Computed values

Within r²SCAN+rVV10, monoclinic AlBiGa2Se6 (C2/c) is found to have a hydrostatic pressure coefficient of the energy gap of -97.6 meV/GPa, a theoretical volume deformation potential of the band gap aV of 1.67 eV, a theoretical V(∂Eg^dir/∂V) of 1.11 eV and a bulk modulus B of 17.1 GPa.

Within r2SCAN meta-GGA, triclinic CaGe2O5 is found to have a hydrostatic pressure coefficient of the energy gap of 65.1 meV/GPa, a theoretical volume deformation potential of the band gap aV of -8.16 eV, a theoretical V(∂Eg^dir/∂V) of -8.19 eV and a bulk modulus B of 125 GPa.

orthorhombic zinc silicate (Pnma) was studied in r2SCAN meta-GGA, where its hydrostatic pressure coefficient of the energy gap equals 32.9 meV/GPa, its theoretical volume deformation potential of the band gap aV equals -4.90 eV, its theoretical V(∂Eg^dir/∂V) equals -5.87 eV and its bulk modulus B equals 149 GPa.

monoclinic BaO4SiSr (P2_1/m) was studied in r2SCAN meta-GGA, where its hydrostatic pressure coefficient of the energy gap equals 164 meV/GPa, its theoretical volume deformation potential of the band gap aV equals -8.28 eV, its theoretical V(∂Eg^dir/∂V) equals -8.71 eV and its bulk modulus B equals 50.6 GPa.

Within r²SCAN+rVV10, orthorhombic Se3SnZr (Pnma) is found to have a hydrostatic pressure coefficient of the energy gap of -73.7 meV/GPa, a theoretical volume deformation potential of the band gap aV of 1.95 eV, a theoretical V(∂Eg^dir/∂V) of 2.05 eV and a bulk modulus B of 26.5 GPa.

orthorhombic barium gallate (Ama2) was studied in r2SCAN meta-GGA, where its hydrostatic pressure coefficient of the energy gap equals 24.4 meV/GPa, its theoretical volume deformation potential of the band gap aV equals -1.97 eV, its theoretical V(∂Eg^dir/∂V) equals -1.97 eV and its bulk modulus B equals 80.8 GPa.

Within r2SCAN meta-GGA, monoclinic As2O4Sn (P2_1/c) is found to have a hydrostatic pressure coefficient of the energy gap of -172 meV/GPa, a theoretical volume deformation potential of the band gap aV of 2.87 eV, a theoretical V(∂Eg^dir/∂V) of 2.52 eV and a bulk modulus B of 16.6 GPa.

Within r2SCAN meta-GGA, tetragonal Ca3Cl2Cu2O4 (I4/mmm) is found to have a hydrostatic pressure coefficient of the energy gap of -2.3 meV/GPa, a theoretical volume deformation potential of the band gap aV of 0.11 eV, a theoretical V(∂Eg^dir/∂V) of 0.19 eV, a relative change in magnetic moment per unit volumetric strain, (dM/M)/(dV/V) of 0.12 and a bulk modulus B of 48.5 GPa.

rhombohedral Ca3O6RhSc (R-3c) was studied in r2SCAN meta-GGA, where its hydrostatic pressure coefficient of the energy gap equals 13.4 meV/GPa, its theoretical volume deformation potential of the band gap aV equals -1.77 eV, its theoretical V(∂Eg^dir/∂V) equals -2.01 eV and its bulk modulus B equals 132 GPa.

orthorhombic AsCs2LiO4 (Cmc2_1) was studied in r2SCAN meta-GGA, where its hydrostatic pressure coefficient of the energy gap equals 137 meV/GPa, its theoretical volume deformation potential of the band gap aV equals -4.52 eV, its theoretical V(∂Eg^dir/∂V) equals -4.60 eV and its bulk modulus B equals 33.0 GPa.

YInSeS (P-6m2) was studied in r²SCAN+rVV10, where its hydrostatic pressure coefficient of the energy gap equals -50.0 meV/GPa, its theoretical volume deformation potential of the band gap aV equals 2.27 eV and its bulk modulus B equals 45.5 GPa.

orthorhombic BBa4Mn3O10 (Amm2) was studied in r²SCAN+U, where its hydrostatic pressure coefficient of the energy gap equals 19.7 meV/GPa, its theoretical volume deformation potential of the band gap aV equals -2.29 eV, its theoretical V(∂Eg^dir/∂V) equals -2.77 eV, its relative change in magnetic moment per unit volumetric strain, (dM/M)/(dV/V) equals 0.20 and its bulk modulus B equals 116 GPa.